TbAu₂TlAs₂ (space group P6₃/mmc)
functional: Meep, on r²SCAN
wire grid's extinction ratio at 365 nm: 32.0 dB
wire grid's transmittance at 365 nm: 64 %